Computed values

| Crystal | Space group | Method | Result |
|---|---|---|---|
| LaMgSnBi | Pmmm | r²SCAN+rVV10 | La 5d PDOS at E$_{F}$ (states/eV/La atom) 0.66; La 4f PDOS at E$_{F}$ (states/eV/La atom) 0.17; Sn 5s PDOS at E$_{F}$ (states/eV/Sn atom) 0.045; Sn 5p PDOS at E$_{F}$ (states/eV/Sn atom) 0.57; Bi 6s PDOS at E$_{F}$ (states/eV/Bi atom) 0.038; Bi 6p PDOS at E$_{F}$ (states/eV/Bi atom) 0.37 |
| LaYGa6 | P-6m2 | DFT-r2SCAN | La 5d PDOS at E$_{F}$ (states/eV/La atom) 0.40; La 4f PDOS at E$_{F}$ (states/eV/La atom) 0.082; Y 4d PDOS at E$_{F}$ (states/eV/Y atom) 0.42; Ga 4s PDOS at E$_{F}$ (states/eV/Ga atom) 0.032; Ga 4p PDOS at E$_{F}$ (states/eV/Ga atom) 0.19 |
| rhombohedral ThRhH$_{6}$ | R$\bar{3}$m | DFT-r2SCAN | Th 6d PDOS at E$_{F}$ (states/eV/Th atom) 0.50; Th 5f PDOS at E$_{F}$ (states/eV/Th atom) 0.50; Rh 4d PDOS at E$_{F}$ (states/eV/Rh atom) 0.63; H 1s PDOS at E$_{F}$ (states/eV/H atom) 0.045 |
| monoclinic La$_{2}$IrAgIn | P2$_{1}$/m | DFT-r2SCAN | La 5d PDOS at E$_{F}$ (states/eV/La atom) 0.81; La 4f PDOS at E$_{F}$ (states/eV/La atom) 0.088; Ir 5d PDOS at E$_{F}$ (states/eV/Ir atom) 0.27; Ag 4d PDOS at E$_{F}$ (states/eV/Ag atom) 0.044; In 5s PDOS at E$_{F}$ (states/eV/In atom) 0.053; In 5p PDOS at E$_{F}$ (states/eV/In atom) 0.62 |
| tetragonal HfPd$_{6}$Sn | P4/mmm | DFT-r2SCAN | Hf 5d PDOS at E$_{F}$ (states/eV/Hf atom) 0.18; Pd 4d PDOS at E$_{F}$ (states/eV/Pd atom) 0.091; Sn 5s PDOS at E$_{F}$ (states/eV/Sn atom) 0.027; Sn 5p PDOS at E$_{F}$ (states/eV/Sn atom) 0.35 |
| orthorhombic Nb$_{2}$WO$_{7}$F | Cmmm | r²SCAN+U | Nb 4d PDOS at E$_{F}$ (states/eV/Nb atom) 0.57; W 5d PDOS at E$_{F}$ (states/eV/W atom) 0.41; O 2p PDOS at E$_{F}$ (states/eV/O atom) 0.033; F 2p PDOS at E$_{F}$ (states/eV/F atom) 0.009 |
| La2Pt4CuZn3 | P-4m2 | DFT-r2SCAN | La 5d PDOS at E$_{F}$ (states/eV/La atom) 0.71; La 4f PDOS at E$_{F}$ (states/eV/La atom) 0.081; Pt 5d PDOS at E$_{F}$ (states/eV/Pt atom) 0.18; Cu 3d PDOS at E$_{F}$ (states/eV/Cu atom) 0.097; Zn 3d PDOS at E$_{F}$ (states/eV/Zn atom) 0.011 |
| rhombohedral HfNb$_{2}$Co$_{9}$ | R$\bar{3}$m | DFT-r2SCAN | Hf 5d PDOS at E$_{F}$ (states/eV/Hf atom) 0.68; Nb 4d PDOS at E$_{F}$ (states/eV/Nb atom) 1.00; Co 3d PDOS at E$_{F}$ (states/eV/Co atom) 1.04 |
| La3CoBi | I4/mcm | r²SCAN+rVV10 | La 5d PDOS at E$_{F}$ (states/eV/La atom) 0.61; La 4f PDOS at E$_{F}$ (states/eV/La atom) 0.078; Co 3d PDOS at E$_{F}$ (states/eV/Co atom) 0.21; Bi 6s PDOS at E$_{F}$ (states/eV/Bi atom) 0.010; Bi 6p PDOS at E$_{F}$ (states/eV/Bi atom) 0.089 |
| tetragonal LaAuIn$_{5}$ | P4/mmm | DFT-r2SCAN | La 5d PDOS at E$_{F}$ (states/eV/La atom) 0.43; La 4f PDOS at E$_{F}$ (states/eV/La atom) 0.18; Au 5d PDOS at E$_{F}$ (states/eV/Au atom) 0.098; In 5s PDOS at E$_{F}$ (states/eV/In atom) 0.10; In 5p PDOS at E$_{F}$ (states/eV/In atom) 0.29 |
| Pd2Au8In | C2/m | DFT-r2SCAN | Pd 4d PDOS at E$_{F}$ (states/eV/Pd atom) 0.40; Au 5d PDOS at E$_{F}$ (states/eV/Au atom) 0.10; In 5s PDOS at E$_{F}$ (states/eV/In atom) 0.16; In 5p PDOS at E$_{F}$ (states/eV/In atom) 0.40 |
| orthorhombic BaPt$_{2}$Ge$_{2}$ | Cmcm | DFT-r2SCAN | Ba 5d PDOS at E$_{F}$ (states/eV/Ba atom) 0.19; Pt 5d PDOS at E$_{F}$ (states/eV/Pt atom) 0.17; Ge 4s PDOS at E$_{F}$ (states/eV/Ge atom) 0.048; Ge 4p PDOS at E$_{F}$ (states/eV/Ge atom) 0.29 |
| tetragonal VMo$_{2}$Si | P4$_{2}$/mmc | DFT-r2SCAN | V 3d PDOS at E$_{F}$ (states/eV/V atom) 0.85; Mo 4d PDOS at E$_{F}$ (states/eV/Mo atom) 0.44; Si 3p PDOS at E$_{F}$ (states/eV/Si atom) 0.11 |
| HfCoIrGa | F-43m | DFT-r2SCAN | Hf 5d PDOS at E$_{F}$ (states/eV/Hf atom) 0.29; Co 3d PDOS at E$_{F}$ (states/eV/Co atom) 0.25; Ir 5d PDOS at E$_{F}$ (states/eV/Ir atom) 0.24; Ga 4s PDOS at E$_{F}$ (states/eV/Ga atom) 0.021; Ga 4p PDOS at E$_{F}$ (states/eV/Ga atom) 0.20 |
| monoclinic PdCuAs$_{6}$ | C2/m | DFT-r2SCAN | Pd 4d PDOS at E$_{F}$ (states/eV/Pd atom) 0.43; Cu 3d PDOS at E$_{F}$ (states/eV/Cu atom) 0.36; As 4s PDOS at E$_{F}$ (states/eV/As atom) 0.062; As 4p PDOS at E$_{F}$ (states/eV/As atom) 0.39 |
| monoclinic BaSn$_{4}$Bi$_{2}$ | C2/m | r²SCAN+rVV10 | Ba 5d PDOS at E$_{F}$ (states/eV/Ba atom) 0.30; Sn 5s PDOS at E$_{F}$ (states/eV/Sn atom) 0.059; Sn 5p PDOS at E$_{F}$ (states/eV/Sn atom) 0.30; Bi 6s PDOS at E$_{F}$ (states/eV/Bi atom) 0.032; Bi 6p PDOS at E$_{F}$ (states/eV/Bi atom) 0.42 |
| BaSn5 | Immm | DFT-r2SCAN | Ba 5d PDOS at E$_{F}$ (states/eV/Ba atom) 0.31; Sn 5s PDOS at E$_{F}$ (states/eV/Sn atom) 0.065; Sn 5p PDOS at E$_{F}$ (states/eV/Sn atom) 0.34 |
| rhombohedral TiCu$_{9}$In$_{2}$ | R$\bar{3}$m | DFT-r2SCAN | Ti 3d PDOS at E$_{F}$ (states/eV/Ti atom) 1.72; Cu 3d PDOS at E$_{F}$ (states/eV/Cu atom) 0.12; In 5s PDOS at E$_{F}$ (states/eV/In atom) 0.066; In 5p PDOS at E$_{F}$ (states/eV/In atom) 0.46 |
| orthorhombic VCu$_{6}$Zn$_{5}$ | Cmmm | DFT-r2SCAN | V 3d PDOS at E$_{F}$ (states/eV/V atom) 1.09; Cu 3d PDOS at E$_{F}$ (states/eV/Cu atom) 0.073; Zn 3d PDOS at E$_{F}$ (states/eV/Zn atom) 0.007 |
| Sc2Mg3Pt4 | C2/m | DFT-r2SCAN | Sc 3d PDOS at E$_{F}$ (states/eV/Sc atom) 0.50; Pt 5d PDOS at E$_{F}$ (states/eV/Pt atom) 0.12 |
| orthorhombic TaCoNi$_{14}$ | Amm2 | DFT-r2SCAN | Ta 5d PDOS at E$_{F}$ (states/eV/Ta atom) 0.48; Co 3d PDOS at E$_{F}$ (states/eV/Co atom) 0.99; Ni 3d PDOS at E$_{F}$ (states/eV/Ni atom) 1.12 |
| hexagonal Mg$_{3}$Cu$_{2}$AgIn$_{3}$ | P$\bar{6}$2m | DFT-r2SCAN | Cu 3d PDOS at E$_{F}$ (states/eV/Cu atom) 0.082; Ag 4d PDOS at E$_{F}$ (states/eV/Ag atom) 0.030; In 5s PDOS at E$_{F}$ (states/eV/In atom) 0.11; In 5p PDOS at E$_{F}$ (states/eV/In atom) 0.43 |
| rhombohedral La$_{2}$Mg$_{3}$Zn | R$\bar{3}$m | DFT-r2SCAN | La 5d PDOS at E$_{F}$ (states/eV/La atom) 1.16; La 4f PDOS at E$_{F}$ (states/eV/La atom) 0.12; Zn 3d PDOS at E$_{F}$ (states/eV/Zn atom) 0.006 |
| tetragonal Ca$_{2}$Co$_{6}$P$_{5}$ | I4/mmm | DFT-r2SCAN | Ca 3d PDOS at E$_{F}$ (states/eV/Ca atom) 0.24; Co 3d PDOS at E$_{F}$ (states/eV/Co atom) 0.63; P 3p PDOS at E$_{F}$ (states/eV/P atom) 0.19 |
| YTa3C4 | Cmmm | DFT-r2SCAN | Y 4d PDOS at E$_{F}$ (states/eV/Y atom) 0.19; Ta 5d PDOS at E$_{F}$ (states/eV/Ta atom) 0.43; C 2p PDOS at E$_{F}$ (states/eV/C atom) 0.15 |
| monoclinic V$_{2}$Ru$_{3}$Ir | P2/m | DFT-r2SCAN | V 3d PDOS at E$_{F}$ (states/eV/V atom) 0.99; Ru 4d PDOS at E$_{F}$ (states/eV/Ru atom) 0.57; Ir 5d PDOS at E$_{F}$ (states/eV/Ir atom) 0.55 |
| tetragonal SrMgAgSn$_{2}$ | I$\bar{4}$m2 | DFT-r2SCAN | Sr 4d PDOS at E$_{F}$ (states/eV/Sr atom) 0.19; Ag 4d PDOS at E$_{F}$ (states/eV/Ag atom) 0.050; Sn 5s PDOS at E$_{F}$ (states/eV/Sn atom) 0.022; Sn 5p PDOS at E$_{F}$ (states/eV/Sn atom) 0.36 |
| tetragonal TaCrPt$_{6}$ | P4/mmm | DFT-r2SCAN | Ta 5d PDOS at E$_{F}$ (states/eV/Ta atom) 0.24; Cr 3d PDOS at E$_{F}$ (states/eV/Cr atom) 1.09; Pt 5d PDOS at E$_{F}$ (states/eV/Pt atom) 0.54 |
| tetragonal TaTe$_{4}$ (tantalum tetratelluride) | P4/ncc | r²SCAN+rVV10 | Ta 5d PDOS at E$_{F}$ (states/eV/Ta atom) 0.20; Te 5s PDOS at E$_{F}$ (states/eV/Te atom) 0.011; Te 5p PDOS at E$_{F}$ (states/eV/Te atom) 0.12 |
| tetragonal Zr$_{2}$Co$_{2}$Ir$_{2}$ZnAl | P$\bar{4}$m2 | DFT-r2SCAN | Zr 4d PDOS at E$_{F}$ (states/eV/Zr atom) 0.32; Co 3d PDOS at E$_{F}$ (states/eV/Co atom) 0.27; Ir 5d PDOS at E$_{F}$ (states/eV/Ir atom) 0.21; Zn 3d PDOS at E$_{F}$ (states/eV/Zn atom) 0.009; Al 3p PDOS at E$_{F}$ (states/eV/Al atom) 0.24 |
| tetragonal CaFeRhAs$_{2}$ | I$\bar{4}$m2 | DFT-r2SCAN | Ca 3d PDOS at E$_{F}$ (states/eV/Ca atom) 0.30; Fe 3d PDOS at E$_{F}$ (states/eV/Fe atom) 1.48; Rh 4d PDOS at E$_{F}$ (states/eV/Rh atom) 0.80; As 4s PDOS at E$_{F}$ (states/eV/As atom) 0.029; As 4p PDOS at E$_{F}$ (states/eV/As atom) 0.30 |
| hexagonal Ag$_{3}$Au$_{3}$Al$_{2}$ | P$\bar{6}$2m | DFT-r2SCAN | Ag 4d PDOS at E$_{F}$ (states/eV/Ag atom) 0.032; Au 5d PDOS at E$_{F}$ (states/eV/Au atom) 0.068; Al 3p PDOS at E$_{F}$ (states/eV/Al atom) 0.28 |